Simulation summary

## HfZrO4 (Pc), Zr vacancy, an ordered alloy
HSE06 results
remark: the host may rearrange around v_Zr(-1); v_Zr can rearrange into a lower defect
ε(2−/1−) − Ev: 1.84 eV
Ec − ε(2−/1−): 3.74 eV

## antifluorite sodium selenide, geometry from r2SCAN plus rVV10 nonlocal correlation
HLE17 results
theoretical Eg^dir: 3.24 eV

## Sc2CrN3 (I4/mmm)
HSE06 results
remark: not the ground state
lowest optical-branch frequency at the BZ center (negative for an imaginary mode): 161.4 cm^-1

## SbSeBr (P3m1), P3m1 order with 38% unlike pairs
rev-vdW-DF2 results
volume per atom: 30 Å³ per atom

## CoHo2BaO5 (Pnma, #62)
HSE06 results
remark: 4f levels left out
theoretical Eg^dir: 3.87 eV

## AlGaScN3 (Imm2, #44), under 5 GPa
r2SCAN results
lowest optical-branch frequency at the BZ center (negative for an imaginary mode): 174.8 cm^-1
orientation-averaged phonon thermal conductivity at 300 K: 9.606 W/m-K
average κL at 300 K (isotopically pure): 9.629 W/m-K

## Cr3Sc2Ge4 (Pnma, #62)
PBEsol results
net magnetic moment μ: 0.0 μB per atom

## HfTi4S3Se7 (P3m1), on the lattice of HfSn4S3Se7
HSE06+D3(BJ) results
theoretical lowest direct bandgap: 0.808 eV

## RhSmSr3O6 (R-3c, #167), at T = 600 K
r2SCAN results
wavenumber below which vibrational modes carry 50% of the heat current: 65 cm^-1
wavenumber below which vibrational modes carry 90% of the heat current: 183 cm^-1

## Zn2Ni9Ge (P4/mmm, #123)
r2SCAN results
Zn-site Vzz: 0.28 ×10²¹ V/m²
asymmetry parameter of the electric field gradient at Zn: 0.00
unsigned quadrupole coupling constant (QCC) of Zn: 0.821 MHz
highest pure quadrupole resonance frequency of zinc: 0.246 MHz
Ge-site Vzz: -0.20 ×10²¹ V/m²
asymmetry parameter of the electric field gradient at Ge: 0.00

## Fe2CrV3 (P4/mmm, #123)
r2SCAN results
λ at the reflectance dip: 490 nm
R_min at the reflectivity dip: 52 %

## PtCo2Mo (I-4m2, #119)
r2SCAN results
local magnetic moment on Mo: -0.09 μB

## K3Hg3S2O6Br5 (Pnma, #62)
r2SCAN results
energy above the ground-state hull: 59 meV/atom
atomisation energy per atom: 3.08 eV/atom
theoretical density: 4.79 g cm⁻³
formation energy with SOC: -1.313 eV/atom

## GaAs0.1875Sb0.8125/AlP0.5625Sb0.4375 on InP(001)
HSE06 + spin-orbit coupling results
ΔEv (GaAs0.1875Sb0.8125 relative to AlP0.5625Sb0.4375): 0.865 eV
theoretical band gap of GaAs0.1875Sb0.8125: 0.630 eV
theoretical band gap of AlP0.5625Sb0.4375: 1.300 eV

## AgPS3 (C2/m, #12)
r2SCAN results
E_form: -0.2 eV/atom

## PuTlRbF6 (P-31c, #163)
r²SCAN+U results
local magnetic moment on Pu: 3.51 μB